DFT results

1. Br6NbRb2 (C2/m, no. 12): MACE-MPA-0 (machine-learned potential) unit cell volume 639.3 Å³, number of formula units Z 2
2. N3TiVW (P3m1, no. 156): GGA-PBE unit cell volume 57.28 Å³, number of formula units Z 1
3. AtCl3 (Cmc21, no. 36): r²SCAN+D3(BJ) unit cell volume (16 atoms) 498.8 Å³
4. hexagonal close-packed zirconium: r²SCAN+D4 unit cell volume 46.80 Å³, number of atoms in the cell 2, volume per atom 23.40 Å³